DFT results

compound; symmetry; experiment; functional; bulk modulus B [GPa]
MgP2; C2/m; -; r2SCAN+rVV10; 48
indium niobate; Pnc2; InNbO4 (wolframite, P2/c): bulk modulus 179 GPa; DFT (r2SCAN); 166
Sr7RhRu8F48; P1; -; DFT (r2SCAN); 31
NiAs-type magnesium telluride; -; -; DFT (r2SCAN); 50
MgTa3Fe8; P3m1; -; DFT (r2SCAN); 160
Ba2Pd(AsO4)2; C2/m; -; DFT (r2SCAN); 58
SrCa2SnTe4; P2/m; -; r2SCAN+rVV10; 41
Y4RhIr2; R-3m; -; DFT (r2SCAN); 105
ZnSi23; Pm-3n; -; DFT (r2SCAN); 82
CaZn2F6; Pbcn; -; DFT (r2SCAN); 88
Nb6Mo5Fe; Immm; -; DFT (r2SCAN); 209
SrMn2F6; P-31m; -; hybrid DFT (HSE06); 64